m-hafnium oxide, complex formed by a scandium substitutional on hafnium and a scandium substitutional on hafnium by PBE0 → Eb ((Sc_Hf-Sc_Hf)× from Sc_Hf× + Sc_Hf×, > 0 is attractive) 1.21 eV, Eb ((Sc_Hf-Sc_Hf)′′ from Sc_Hf′ + Sc_Hf′, > 0 is attractive) -0.18 eV
hexagonal Mo₂GaC (0001) on a trigonal CaZn₂As₂ (0001) substrate by r2SCAN+rVV10 with HSE06 band edges (remark: this method failed a lab check: a barrier's change between two metals on one substrate) → n-type barrier height 0.476 eV, p-type barrier height 0.738 eV
interface of PbTiO₃ with SrHf₀.₂₅Sn₀.₇₅O₃, (001) orientation, at the in-plane lattice constant of GdScO₃ by a dielectric-dependent hybrid+SOC (remark: this method failed a lab check: barrier for electrons) → Ec(SrHf₀.₂₅Sn₀.₇₅O₃) - Ec(PbTiO₃) 1.39 eV
Mn₃AlTe₆ in Pm, no. 6 by r2SCAN+rVV10 → phonon free energy Fph(50 K) 22 meV per atom, phonon free energy Fph(100 K) 15 meV per atom, phonon free energy Fph(200 K) -12 meV per atom, phonon free energy Fph(298 K) -50 meV per atom, phonon free energy Fph(600 K) -212 meV per atom, phonon free energy Fph(1000 K) -487 meV per atom
ZrN/H-terminated diamond (110) by r²SCAN → γ_int 0.67 J/m²
Zr2Al3 in Fdd2 by r²SCAN → average partial charge on zirconium by Bader partitioning 1.06 e, average partial charge on aluminum by Bader partitioning -0.71 e
RbSrCo₂Br₈ in P1̄, no. 2 by r2SCAN+U+rVV10 → electron density-of-states effective mass 8.3 m0, effective density of states at the conduction band edge at 300 K 6e+20 per cm³, energy separation to the next conduction band of the same spin 2.49 eV, hole effective mass 4.1 m0, hole density-of-states effective mass 5.4 m0, effective density of states in the valence band at 300 K 3.1e+20 per cm³
non-crystalline Se₀.₅₁Te₀.₄As₀.₀₉ by r2SCAN+rVV10 (remark: a learned potential made the glass; this method failed its lab check; its conductivities tend to be low) → Allen-Feldman thermal conductivity at 100 K 0.128 W/(m·K), Allen-Feldman thermal conductivity at 150 K 0.133 W/(m·K), Allen-Feldman thermal conductivity at 200 K 0.135 W/(m·K), Allen-Feldman thermal conductivity at 250 K 0.135 W/(m·K), Allen-Feldman thermal conductivity at 400 K 0.136 W/(m·K), Allen-Feldman thermal conductivity at 500 K 0.137 W/(m·K)
R-3m Bi4Se3(0001) on Im-3m W(110), fit 3 by r2SCAN+rVV10 → separation work 2.52 J/m², shortest film–substrate distance 2.49 Å, contact potential across the interface 0.150 eV
NbPt₂ in Immm, no. 71 by r²SCAN → closest Pt–Pt contact distance 2.80 Å, minimum niobium–platinum bond distance d_min 2.81 Å
CaB₂C₆ in Fmm2, no. 42 by r2SCAN+rVV10 → enthalpy of formation -0.20 eV/atom
Sr₂CaSnH₂ in Cmcm, no. 63 by HSE → calculated minimum direct band gap 0.71 eV, calculated E_gap with SO coupling 0.67 eV, calculated min. direct gap (incl. SOC) 0.67 eV
MgSiO3 in C2/m, +0.8% biaxial strain in the (001) plane by r²SCAN → minimum optical phonon frequency ω_min at the Γ point (imaginary modes negative) 155.1 cm^-1, Tr(κL)/3 at 300 K 27.07 W/(m·K), Tr(κL)/3 at 300 K with zero isotopic mass variance 27.63 W/(m·K); vs experiment: unstrained MgSiO3 (enstatite, Pbca): thermal conductivity = 4.47 W/(m K) (293 K)
MgLaCuZn in Imm2 by BEEF-vdW → mean atomic volume 21.9 A^3/atom
SnGeSi₆ in Cm, no. 8 by HSE → mean atomic volume 22.0 A^3/atom
C₂H₆KN₄O₄P (110) in Fdd2, no. 43, outermost layer H, subsurface O, N, C (out of CH₂), 2 H (out of CH₂), H, ON, OH₂, 2 N and O by r2SCAN+rVV10 → shift of the outer H atoms toward the vacuum, relative to the slab midplane 0.18 Å
gallium arsenide, complex formed by a selenium substitutional on arsenic and a boron substitutional on gallium by r²SCAN → Eb ((B_Ga-Se_As)• from B_Ga× + Se_As•, > 0 is attractive) -0.22 eV
NaRuO₂F₂ in P2₁/c, no. 14 by r2SCAN shifted to the HSE06 gap → long-wavelength refractive index 2.65, ε_inf 7.05, index of refraction at 589 nm 4.04, long-wavelength birefringence 1.028, 589 nm birefringence 2.918, direct optical absorption onset E_onset at 1 μm⁻¹ 1.92 eV
Li₅Ni₅Sn₂O₁₂ in C2, no. 5 by r2SCAN+U → B0 142 GPa
half-Heusler LiAlSn in F4̄3m, no. 216 by r²SCAN → enthalpy of formation -0.23 eV/atom
IrSbS4 in C2/m by r2SCAN+rVV10 → ionisation energy I of the free-standing layer 6.23 eV, electron affinity of the monolayer 4.66 eV, layer thickness between outermost atomic planes 2.79 Å, monolayer strain on release from the crystal -0.3 %, centre-to-centre layer separation in the crystal 5.60 Å, shortest interlayer contact 3.47 Å
PrZr₂F₁₁ in Ibam, no. 72 by r²SCAN → enthalpy of formation -4.15 eV/atom
layered hexagonal MgMoN₂ (0001)/monoclinic ScAl₃N₄ (010) [wurtzite (11-20)] by r2SCAN+rVV10 with HSE06 band edges → Ev(MgMoN₂) - Ev(ScAl₃N₄) 3.73 eV, Ec(MgMoN₂) - Ec(ScAl₃N₄) -0.0299 eV
NiPTe in Pmn2₁, no. 31 by r²SCAN → tellurium electric field gradient (Vzz) -20.8 ×10²¹ V/m², EFG asymmetry (Te) 0.63